Calculated properties

When Mg₃H₄O in P3̄m1 (temperature: 300) is calculated with Boltzmann equation in r2SCAN+rVV10, the average frequency-normalised phonon broadening at 300 K from r2SCAN including dispersion interactions is 1.4 % and the off-diagonal share of the lattice thermal conductivity at 300 K from r2SCAN Boltzmann transport is 1.00 %.